First-principles data

- orthorhombic AlCo3Nb2 (Cmmm): r2SCAN mass density 8.208 g cm⁻³, nearest-neighbor distance averaged over all atoms 2.478 Å, a 4.250 Å, lattice constant b 13.30 Å, c lattice constant 2.789 Å, average of the 8 shortest interatomic distances from the Nb site 2.640 Å
- orthorhombic Mn3MoB4 (Cmc21): r2SCAN mass density 6.96 g cm⁻³, cohesive energy per atom 5.44 eV per atom, Fermi-level density of states 0.35 per eV per atom
- amorphous Si78La22 oxynitride with 12% N: a learned potential ρ 3.322 g cm⁻³, number density 69.117 atoms/nm³, average cation coordination number 4.609
- tetragonal Pt5Pd4Mn4 (I4/m): PBEsol mass density 14.37 g cm⁻³, nearest-neighbor distance averaged over all atoms 2.664 Å, a 9.813 Å, c lattice constant 3.892 Å, average of the 12 shortest interatomic distances from the Mn site 2.730 Å
- orthorhombic Sn2LiK4N3 (P212121): r2SCAN mass density 2.67 g cm⁻³, decomposition energy (negative if stable) 46 meV per atom, cohesive energy per atom 2.83 eV per atom
- amorphous Zr94Sc6 oxide: r2SCAN+rVV10 (remark: a learned potential made the glass) ρ 5.43 g cm⁻³
- Y4Co3Ga16 (P4/mmm): r2SCAN mass density 6.95 g cm⁻³, decomposition energy (negative if stable) -10 meV per atom, cohesive energy per atom 3.82 eV per atom, Fermi-level density of states 0.16 per eV per atom
- cubic BaAsO3 (Fm-3m): HSE06 mass density 6.683 g cm⁻³, nearest-neighbor distance averaged over all atoms 2.095 Å, a 8.027 Å, average of the 6 shortest interatomic distances from the As site 2.007 Å
- amorphous Ge–As–Se (39 at.% Ge, 24 at.% As and 37 at.% Se): r2SCAN+rVV10 (remark: a learned potential made the glass) ρ 4.802 g cm⁻³, Young modulus 35.610 GPa, mean number of nearest neighbours 3.033, avg. bond length 2.456 Å, E_form -0.060 eV per atom
- cubic In5Bi3O12 (Ia-3d): r2SCAN mass density 7.97 g cm⁻³, decomposition energy (negative if stable) 118 meV per atom, cohesive energy per atom 4.17 eV per atom
- Ba2AgO3 (Immm): r2SCAN+rVV10 mass density 6.66 g cm⁻³, decomposition energy (negative if stable) -45 meV per atom, cohesive energy per atom 4.80 eV per atom
- amorphous In–Ge–Te (12 at.% In, 17 at.% Ge and 71 at.% Te): r2SCAN+rVV10 (remark: a learned potential made the glass) ρ 5.60 g cm⁻³